* VTa4MoC6 in P-3m1, No. 164: DFT (PBEsol) lowest optical phonon frequency at Γ (imaginary shown as negative) 78.45 cm⁻¹
* SrCaPt3Zn in R3m, No. 160, uniaxial strain ∥ [1-100]: +1.5%, transverse dimensions constant: r2SCAN meta-GGA lowest optical phonon frequency at Γ (imaginary shown as negative) 75.53 cm⁻¹
* HP-Bi2O3 in P31c: DFT (PBEsol) lowest optical phonon frequency at Γ (imaginary shown as negative) 41.97 cm⁻¹, average high-frequency dielectric constant 7.755, directionally averaged long-wavelength refractive index 2.785, double refraction (ne − no) 0.013 [expt.: Bi2O3 (P21/c): refractive index = 2.48 (at 580 nm)]
* Sn3Ge4C in P3m1, No. 156, +2% uniaxial deformation along [0001]: r2SCAN meta-GGA lowest optical phonon frequency at Γ (imaginary shown as negative) 38.26 cm⁻¹
* 4H-SnS2, strained +1.5% in shear between [1-100] and [11-20]: HSE06+D3 lowest optical phonon frequency at Γ (imaginary shown as negative) 19.56 cm⁻¹
* NiPtAl2 in P4/mmm, -1.6% uniaxial strain along [001]: rVV10 lowest optical phonon frequency at Γ (imaginary shown as negative) 101.8 cm⁻¹
* LiVCoAl in F-43m, No. 216, biaxially strained by -2.4% in the (001) plane: vdW-DF-cx lowest optical phonon frequency at Γ (imaginary shown as negative) 239.1 cm⁻¹
* MgLa2Y in P4mm, No. 99, biaxially strained by +0.8% in the (001) plane: SOGGA lowest optical phonon frequency at Γ (imaginary shown as negative) 67.10 cm⁻¹